{"compound": "LiBiCu2F8", "space_group": "#97", "method": "r2SCAN", "energy separation to the next valence band of the same spin [eV]": 0.00}
{"compound": "CuC3N2H4Cl3", "space_group": "#2", "method": "r²SCAN+rVV10", "energy separation to the next valence band of the same spin [eV]": 0.01}
{"compound": "TcI2Cl2", "space_group": "#71", "method": "r²SCAN+rVV10", "energy separation to the next valence band of the same spin [eV]": 0.18}
{"compound": "AgRuF5", "space_group": "C2/c", "method": "r2SCAN", "energy separation to the next valence band of the same spin [eV]": 0.23}
{"compound": "Cs2BaCo2O6", "space_group": "C2/m", "method": "r²SCAN+U", "energy separation to the next valence band of the same spin [eV]": 0.89}
{"compound": "TlFeBr4", "space_group": "#52", "method": "r²SCAN+U+rVV10", "energy separation to the next valence band of the same spin [eV]": 0.00}
{"compound": "Na3MgIr2O6", "space_group": "#12", "method": "r2SCAN", "energy separation to the next valence band of the same spin [eV]": 0.00}
{"compound": "CsMgPdF6", "space_group": "#74", "method": "r2SCAN", "energy separation to the next valence band of the same spin [eV]": 0.00}
{"compound": "CuFeBr4", "space_group": "C2221", "method": "r²SCAN+U+rVV10", "energy separation to the next valence band of the same spin [eV]": 0.00}
{"compound": "BaHg2F8", "space_group": "C2", "method": "r2SCAN", "energy separation to the next valence band of the same spin [eV]": 0.00}
{"compound": "Li2CaIrCl8", "space_group": "#2", "method": "r²SCAN+rVV10", "energy separation to the next valence band of the same spin [eV]": 0.03}
{"compound": "InUS4", "space_group": "#10", "method": "r²SCAN+rVV10", "energy separation to the next valence band of the same spin [eV]": 0.34}
{"compound": "LiVPO4", "space_group": "#63", "method": "r²SCAN+U", "energy separation to the next valence band of the same spin [eV]": 0.00}
{"compound": "Cs3Rb(O2)4", "space_group": "I-42m", "method": "r²SCAN+rVV10", "energy separation to the next valence band of the same spin [eV]": 0.00}
{"compound": "Rb2ReI2Cl4", "space_group": "#12", "method": "r²SCAN+rVV10", "energy separation to the next valence band of the same spin [eV]": 0.00}
{"compound": "CaLaCr2O6", "space_group": "#31", "method": "r²SCAN+U", "energy separation to the next valence band of the same spin [eV]": 0.00}
{"compound": "CsNaNpTe3", "space_group": "#11", "method": "r²SCAN+rVV10", "energy separation to the next valence band of the same spin [eV]": 0.04}
{"compound": "Li4CuNpO6", "space_group": "#5", "method": "r2SCAN", "energy separation to the next valence band of the same spin [eV]": 0.26}
{"compound": "K3Sr2PtO6", "space_group": "#12", "method": "r2SCAN", "energy separation to the next valence band of the same spin [eV]": 0.02}
{"compound": "Li4GaRuO6", "space_group": "#5", "method": "r2SCAN", "energy separation to the next valence band of the same spin [eV]": 0.09}
{"compound": "Mn4CrF10", "space_group": "#166", "method": "r²SCAN+U", "energy separation to the next valence band of the same spin [eV]": 0.20}
{"compound": "K2MnSnBr6", "space_group": "#148", "method": "r²SCAN+U+rVV10", "energy separation to the next valence band of the same spin [eV]": 0.24}
{"compound": "BaMnO2At", "space_group": "#63", "method": "r²SCAN+U+rVV10", "energy separation to the next valence band of the same spin [eV]": 0.01}
{"compound": "Pr2PuN4", "space_group": "#55", "method": "r2SCAN", "energy separation to the next valence band of the same spin [eV]": 0.00}